Computed values

- Sc3Hf2TiN6 (space group C2/m): r2SCAN meta-GGA distance to the convex hull 18 meV per atom, atomization energy per atom 6.95 eV atom⁻¹, density of states at the Fermi energy 0.27 per eV per atom, bare linear specific-heat coefficient γb 7.6 mJ/(mol K²), ρ_calc 7.76 g cm⁻³, formation energy per atom including spin-orbit coupling -2.092 eV atom⁻¹